Computed values

When tetragonal FeRuIr2 in I4/mmm is calculated with r2SCAN, the Fe-site Vzz is -0.58 ×10²¹ V/m².

When rhombohedral NaSr3OsO6 in R-3c is calculated with r2SCAN, the Na-site Vzz is -1.62 ×10²¹ V/m², the quadrupole asymmetry parameter for sodium is 0.00, the Na quadrupolar coupling magnitude is 4.07 MHz, the highest Na NQR frequency is 2.04 MHz, the Sr-site Vzz is -5.96 ×10²¹ V/m² and the quadrupole asymmetry parameter for strontium is 0.27.

When monoclinic Y3NS3 in P2_1/c is calculated with r2SCAN, the N-site Vzz is 1.12 ×10²¹ V/m², the quadrupole asymmetry parameter for nitrogen is 0.18, the N quadrupolar coupling magnitude is 0.554 MHz and the highest N NQR frequency is 0.441 MHz.

We ran r2SCAN on Zr4CoBi in P21/m and found that its Co-site Vzz is 7.35 ×10²¹ V/m², its quadrupole asymmetry parameter for cobalt is 0.33, its Co quadrupolar coupling magnitude is 74.6 MHz, its highest Co NQR frequency is 15.8 MHz, its Bi-site Vzz is -26.5 ×10²¹ V/m² and its quadrupole asymmetry parameter for bismuth is 0.93.

When tetragonal BaMg9In2 in I4_1/amd is calculated with r2SCAN, the Ba-site Vzz is -1.73 ×10²¹ V/m², the quadrupole asymmetry parameter for barium is 0.00, the Ba quadrupolar coupling magnitude is 9.88 MHz, the highest Ba NQR frequency is 4.94 MHz, the In-site Vzz is -5.08 ×10²¹ V/m² and the quadrupole asymmetry parameter for indium is 0.48.

We ran r2SCAN on tetragonal Ti4MoIr5 in P4/mmm and found that its Mo-site Vzz is 2.41 ×10²¹ V/m², its quadrupole asymmetry parameter for molybdenum is 0.00, its Mo quadrupolar coupling magnitude is 1.28 MHz and its highest Mo NQR frequency is 0.385 MHz.

When C11H14ClNO3S in P-1 is calculated with r²SCAN+rVV10, the N-site Vzz is -8.64 ×10²¹ V/m², the quadrupole asymmetry parameter for nitrogen is 0.44, the N quadrupolar coupling magnitude is 4.27 MHz, the highest N NQR frequency is 3.68 MHz, the S-site Vzz is 5.45 ×10²¹ V/m² and the quadrupole asymmetry parameter for sulfur is 0.14.

When hexagonal Zr4C2SbSe in P-6m2 is calculated with r2SCAN, the Se-site Vzz is 7.06 ×10²¹ V/m² and the quadrupole asymmetry parameter for selenium is 0.00.

When triclinic Sr(OH)Cl·4H2O in P-1 is calculated with r²SCAN+rVV10, the Sr-site Vzz is 4.44 ×10²¹ V/m², the quadrupole asymmetry parameter for strontium is 0.58, the Sr quadrupolar coupling magnitude is 32.8 MHz, the highest Sr NQR frequency is 5.31 MHz, the Cl-site Vzz is 1.20 ×10²¹ V/m² and the quadrupole asymmetry parameter for chlorine is 0.15.

We ran r²SCAN+rVV10 on monoclinic C8H4F4O in P2_1/c and found that its O-site Vzz is -18.2 ×10²¹ V/m², its quadrupole asymmetry parameter for oxygen is 0.31, its O quadrupolar coupling magnitude is 11.3 MHz and its highest O NQR frequency is 3.31 MHz.

When rhombohedral YNi2CuGa4 in R-3m is calculated with r2SCAN, the Cu-site Vzz is -1.21 ×10²¹ V/m², the quadrupole asymmetry parameter for copper is 0.00, the Cu quadrupolar coupling magnitude is 6.42 MHz and the highest Cu NQR frequency is 3.21 MHz.

When V12NiGe3 in Pmmm is calculated with r2SCAN, the Ni-site Vzz is 0.29 ×10²¹ V/m², the quadrupole asymmetry parameter for nickel is 0.83, the Ni quadrupolar coupling magnitude is 1.15 MHz and the highest Ni NQR frequency is 0.636 MHz.

We ran r2SCAN on CaCr6S8 in R-3 and found that its Ca-site Vzz is -3.90 ×10²¹ V/m², its quadrupole asymmetry parameter for calcium is 0.23, its Ca quadrupolar coupling magnitude is 3.85 MHz, its highest Ca NQR frequency is 0.821 MHz, its Cr-site Vzz is -2.03 ×10²¹ V/m² and its quadrupole asymmetry parameter for chromium is 0.83.

When monoclinic Ca2Pd6Sn in C2/m is calculated with r2SCAN, the Ca-site Vzz is 1.06 ×10²¹ V/m², the quadrupole asymmetry parameter for calcium is 0.11, the Ca quadrupolar coupling magnitude is 1.05 MHz, the highest Ca NQR frequency is 0.225 MHz, the Sn-site Vzz is -15.3 ×10²¹ V/m² and the quadrupole asymmetry parameter for tin is 0.13.

We ran r²SCAN+rVV10 on monoclinic Ce4N2Te2Se in C2/m and found that its Se-site Vzz is 4.16 ×10²¹ V/m² and its quadrupole asymmetry parameter for selenium is 0.87.

We ran r2SCAN on MgNiAu2 in P4/mmm and found that its Mg-site Vzz is 0.22 ×10²¹ V/m², its quadrupole asymmetry parameter for magnesium is 0.00, its Mg quadrupolar coupling magnitude is 1.08 MHz, its highest Mg NQR frequency is 0.324 MHz, its Ni-site Vzz is -1.68 ×10²¹ V/m² and its quadrupole asymmetry parameter for nickel is 0.00.

We ran r2SCAN on tetragonal YHfAl in P4/nmm and found that its Al-site Vzz is -0.31 ×10²¹ V/m², its quadrupole asymmetry parameter for aluminum is 0.00, its Al quadrupolar coupling magnitude is 1.09 MHz and its highest Al NQR frequency is 0.326 MHz.

We ran r2SCAN on monoclinic Au8GaSi2 in C2/m and found that its Ga-site Vzz is -5.55 ×10²¹ V/m², its quadrupole asymmetry parameter for gallium is 0.68, its Ga quadrupolar coupling magnitude is 22.9 MHz, its highest Ga NQR frequency is 12.3 MHz, its Si-site Vzz is -1.36 ×10²¹ V/m² and its quadrupole asymmetry parameter for silicon is 0.47.

When rhombohedral Y3CoNi8 in R-3m is calculated with r2SCAN, the Co-site Vzz is 0.22 ×10²¹ V/m², the quadrupole asymmetry parameter for cobalt is 0.00, the Co quadrupolar coupling magnitude is 2.23 MHz and the highest Co NQR frequency is 0.477 MHz.

When KScPuBr6 in P-31c is calculated with r²SCAN+U, the K-site Vzz is -0.28 ×10²¹ V/m², the quadrupole asymmetry parameter for potassium is 0.01, the K quadrupolar coupling magnitude is 0.415 MHz, the highest K NQR frequency is 0.207 MHz, the Sc-site Vzz is 1.28 ×10²¹ V/m² and the quadrupole asymmetry parameter for scandium is 0.91.

When triclinic Li2Fe(PO4)2 in P-1 is calculated with r²SCAN+U, the Li-site Vzz is -0.097 ×10²¹ V/m², the quadrupole asymmetry parameter for lithium is 0.46, the Li quadrupolar coupling magnitude is 0.094 MHz, the highest Li NQR frequency is 0.049 MHz, the Fe-site Vzz is 1.57 ×10²¹ V/m² and the quadrupole asymmetry parameter for iron is 0.92.

We ran r2SCAN on orthorhombic VCr2Ge in Ama2 and found that its V-site Vzz is -0.63 ×10²¹ V/m², its quadrupole asymmetry parameter for vanadium is 0.84, its V quadrupolar coupling magnitude is 0.792 MHz, its highest V NQR frequency is 0.157 MHz, its Ge-site Vzz is 1.57 ×10²¹ V/m² and its quadrupole asymmetry parameter for germanium is 0.28.

We ran r2SCAN on Rh5Zn4Al in P4/mmm and found that its Al-site Vzz is -0.07 ×10²¹ V/m², its quadrupole asymmetry parameter for aluminum is 0.00, its Al quadrupolar coupling magnitude is 0.246 MHz and its highest Al NQR frequency is 0.074 MHz.

When MgSn3Br8 in C222 is calculated with r²SCAN+rVV10, the Mg-site Vzz is -0.114 ×10²¹ V/m², the quadrupole asymmetry parameter for magnesium is 0.09, the Mg quadrupolar coupling magnitude is 0.547 MHz and the highest Mg NQR frequency is 0.164 MHz.

We ran r2SCAN on hexagonal Ca3RhN3 in P6_3/m and found that its Ca-site Vzz is 5.62 ×10²¹ V/m², its quadrupole asymmetry parameter for calcium is 0.61, its Ca quadrupolar coupling magnitude is 5.55 MHz, its highest Ca NQR frequency is 1.14 MHz, its Rh-site Vzz is -17.9 ×10²¹ V/m² and its quadrupole asymmetry parameter for rhodium is 0.00.

When MgTaMn4 in F-43m is calculated with r2SCAN, the Mg-site Vzz is -0.08 ×10²¹ V/m², the quadrupole asymmetry parameter for magnesium is 0.00, the Mg quadrupolar coupling magnitude is 0.371 MHz, the highest Mg NQR frequency is 0.111 MHz, the Ta-site Vzz is -6.10 ×10²¹ V/m² and the quadrupole asymmetry parameter for tantalum is 0.00.

We ran r²SCAN+U on Ruddlesden-Popper Sr3Cr2O7 and found that its Cr-site Vzz is 2.35 ×10²¹ V/m², its quadrupole asymmetry parameter for chromium is 0.00, its Cr quadrupolar coupling magnitude is 8.53 MHz and its highest Cr NQR frequency is 4.27 MHz.

We ran r²SCAN+rVV10 on monoclinic Rb2Ac2USe6 in C2/m and found that its Rb-site Vzz is -3.02 ×10²¹ V/m², its quadrupole asymmetry parameter for rubidium is 0.19, its Rb quadrupolar coupling magnitude is 9.76 MHz, its highest Rb NQR frequency is 4.91 MHz, its Ac-site Vzz is 14.7 ×10²¹ V/m² and its quadrupole asymmetry parameter for actinium is 0.04.

When trigonal AcScZn2Al2 in P-3m1 is calculated with r2SCAN, the Ac-site Vzz is -18.8 ×10²¹ V/m², the quadrupole asymmetry parameter for actinium is 0.00, the Sc-site Vzz is -1.15 ×10²¹ V/m², the quadrupole asymmetry parameter for scandium is 0.00, the Sc quadrupolar coupling magnitude is 6.11 MHz and the highest Sc NQR frequency is 1.31 MHz.

When cubic ScGa7 in Fm-3m is calculated with r2SCAN, the Sc-site Vzz is 0.00 ×10²¹ V/m².

We ran r2SCAN on cubic MnAl2 in Fd-3m and found that its Mn-site Vzz is -3.03 ×10²¹ V/m², its quadrupole asymmetry parameter for manganese is 0.55, its Mn quadrupolar coupling magnitude is 24.2 MHz and its highest Mn NQR frequency is 6.88 MHz.

We ran r²SCAN+U on Sr6MgW4O18 in P1 and found that its Mg-site Vzz is 1.42 ×10²¹ V/m², its quadrupole asymmetry parameter for magnesium is 0.53, its Mg quadrupolar coupling magnitude is 6.83 MHz and its highest Mg NQR frequency is 1.95 MHz.